1. tetragonal FrLi3Al8Sb4Te8 (I-4m2): DFT-HSE06 calculated band gap E_g 1.90 eV
2. cubic BaSr2O (Fd-3m): DFT-HSE06 calculated band gap E_g 0.00 eV
3. spinel ZnGa2O4: GW (G0W0 from r²SCAN) calculated band gap E_g 4.98 eV
4. monoclinic BaScBS4 (P2_1/m): DFT-HSE06 calculated band gap E_g 2.39 eV
5. A15 V3Ir (Pm-3n), +2.4% biaxial strain in the (110) plane, other dimensions held: DFT-r2SCAN calculated band gap E_g 0.00 eV; vs experimental value: unstrained V3Ir (A15, Pm-3n): band gap 0 eV (a metal, no gap)
6. monoclinic LiBiSi2O6 (C2/c): DFT-r2SCAN calculated band gap E_g 3.83 eV
7. tetragonal MgHg7Te8 (I-42m): DFT-HSE06 calculated band gap E_g 0.28 eV
8. trigonal AlMo2(BO3)3 (P-3c1): DFT-HSE06 calculated band gap E_g 3.63 eV
9. Sr2SnS3F2 (Pnma): B3LYP calculated band gap E_g 3.45 eV; vs experimental value: Sr2SnS3F2 (orthorhombic): band gap 3.06 eV
10. monoclinic Cs2K3TlCl6 (C2/m): DFT-HSE06 calculated band gap E_g 5.22 eV
11. orthorhombic FeNi2Zn (Cmmm): DFT-HSE06 calculated band gap E_g 0.00 eV
12. FeCuSi (Cmcm): DFT-HSE06 calculated band gap E_g 0.00 eV